First-principles data

Ba3Ti2NbO9 (P-3m1) by r2SCAN+U => energy above hull 0.0 meV/atom, states at Fermi level 0.17 per eV per atom, unenhanced Sommerfeld coefficient 5.9 mJ/(mol K²), density 6.27 g/cm³
VNiIr$_2$ (No. 166) by r2SCAN => energy above hull 14 meV/atom, cohesive energy 6.32 eV/atom, states at Fermi level 0.59 per eV per atom, unenhanced Sommerfeld coefficient 5.56 mJ/(mol K²), density 15.71 g/cm³, formation energy with spin-orbit coupling -0.431 eV/atom
ScRu$_2$Ga (No. 123) by r2SCAN => energy above hull 0.0 meV/atom, cohesive energy 5.38 eV/atom, states at Fermi level 0.78 per eV per atom, unenhanced Sommerfeld coefficient 7.36 mJ/(mol K²), density 8.92 g/cm³
Ca$_2$CrNi$_3$P$_4$ (No. 115) by r2SCAN => energy above hull 47 meV/atom, cohesive energy 4.37 eV/atom, states at Fermi level 0.37 per eV per atom, unenhanced Sommerfeld coefficient 8.6 mJ/(mol K²), density 4.83 g/cm³
Pd4Pt4Sb (I4/mmm) by r2SCAN => energy above hull 6 meV/atom, cohesive energy 4.83 eV/atom, states at Fermi level 0.90 per eV per atom, unenhanced Sommerfeld coefficient 19.08 mJ/(mol K²), density 15.78 g/cm³, formation energy with spin-orbit coupling -0.190 eV/atom
Cr$_5$Pt$_3$ (No. 65) by r2SCAN => energy above hull 23 meV/atom, cohesive energy 4.64 eV/atom, states at Fermi level 0.51 per eV per atom, unenhanced Sommerfeld coefficient 9.68 mJ/(mol K²), density 12.24 g/cm³, formation energy with spin-orbit coupling -0.328 eV/atom
HfIrZn$_{11}$ (No. 12) by r2SCAN => energy above hull 72 meV/atom, cohesive energy 2.45 eV/atom, states at Fermi level 0.27 per eV per atom, unenhanced Sommerfeld coefficient 8.5 mJ/(mol K²), density 9.53 g/cm³, formation energy with spin-orbit coupling -0.162 eV/atom
Zr$_3$PdSb$_7$ (No. 62) by r2SCAN => energy above hull 2 meV/atom, cohesive energy 4.15 eV/atom, states at Fermi level 0.28 per eV per atom, unenhanced Sommerfeld coefficient 7.3 mJ/(mol K²), density 7.92 g/cm³, formation energy with spin-orbit coupling -0.605 eV/atom
BaPd$_3$Au$_9$ (No. 12) by r2SCAN => energy above hull 21 meV/atom, cohesive energy 3.75 eV/atom, states at Fermi level 0.33 per eV per atom, unenhanced Sommerfeld coefficient 10.0 mJ/(mol K²), density 14.98 g/cm³, formation energy with spin-orbit coupling -0.268 eV/atom
MgAuGa (No. 216) by r2SCAN => energy above hull 21 meV/atom, cohesive energy 3.08 eV/atom, states at Fermi level 0.37 per eV per atom, unenhanced Sommerfeld coefficient 2.64 mJ/(mol K²), density 8.13 g/cm³, formation energy with spin-orbit coupling -0.449 eV/atom
Zr$_6$MnFe (No. 38) by r2SCAN => energy above hull 89 meV/atom, cohesive energy 5.23 eV/atom, states at Fermi level 0.93 per eV per atom, unenhanced Sommerfeld coefficient 17.52 mJ/(mol K²), density 6.61 g/cm³
Sc5Mg4 (P63/mcm) by r2SCAN => energy above hull 73 meV/atom, cohesive energy 2.96 eV/atom, states at Fermi level 1.00 per eV per atom, unenhanced Sommerfeld coefficient 21.24 mJ/(mol K²), density 2.49 g/cm³